[r2SCAN] triclinic Ag₂CdSiSe₃S (P1, triclinic): unit cell volume = 197.8 Å³, number of atoms in the cell = 8